Compound  Space group  Functional  Result
cubic ScRu₂Sb  Fm3̄m, No. 225  DFT (r2SCAN)  total magnetic moment 0.00 μB/formula unit
orthorhombic BaSn₂O₅  Cmmm, No. 65  hybrid DFT (HSE06)  magnetic moment 0.00 μB/formula unit